Crystal  Method  Remark  Calculated band gap of the slab [eV]
amorphous SiO2/largely crystalline HfO2 stack with an Ti–Ce oxide layer, 75% Ti and 25% Ce  r2SCAN with HSE06's opening  a learned potential made the glass  2.849
amorphous SiO2/largely crystalline HfO2 with an oxide layer of Ge, at 10.9×10¹⁴ cations/cm²  r2SCAN with HSE06's opening  a learned potential made the glass; this method failed its lab check  4.519